Calculated properties

RuPdCuGe [F-43m] by DFT-r2SCAN => wavelength (dip in reflectance) 530 nm, reflectance (dip in reflectance) 45 %
Sc2MgAg6 [C2/m] by DFT-r2SCAN => wavelength (dip in reflectance) 400 nm, reflectance (dip in reflectance) 45 %
rhombohedral InSnTe2 [R-3m] by r2SCAN+rVV10 => wavelength (dip in reflectance) 420 nm, reflectance (dip in reflectance) 57 %
cubic ordered Mg0.5Cd0.5Ag [Fm-3m] by DFT-r2SCAN => wavelength (dip in reflectance) 580 nm, reflectance (dip in reflectance) 43 %
hexagonal ZrTe2 [P6_3mc] by r2SCAN+rVV10 => wavelength (dip in reflectance) 500 nm, reflectance (dip in reflectance) 22 %
CsSe2 [C2/c] by r2SCAN+rVV10 => wavelength (dip in reflectance) 420 nm, reflectance (dip in reflectance) 16 %
Rb3Ag2CaCl9 [P-3m1] by r2SCAN+rVV10 => wavelength (dip in reflectance) 470 nm, reflectance (dip in reflectance) 0.0 %
cubic La6Mg23C [Fm-3m] by DFT-r2SCAN => wavelength (dip in reflectance) 430 nm, reflectance (dip in reflectance) 63 %
cubic HfTiMoAl [F-43m] by DFT-r2SCAN => wavelength (dip in reflectance) 550 nm, reflectance (dip in reflectance) 49 %
MnCoCuGa [F-43m] by DFT-r2SCAN => wavelength (dip in reflectance) 440 nm, reflectance (dip in reflectance) 30 %
tetragonal La2Ni4SbP3 [P-4m2] by DFT-r2SCAN => wavelength (dip in reflectance) 400 nm, reflectance (dip in reflectance) 37 %
tetragonal Ti2Ni9Pd [P4/mmm] by DFT-r2SCAN => wavelength (dip in reflectance) 610 nm, reflectance (dip in reflectance) 63 %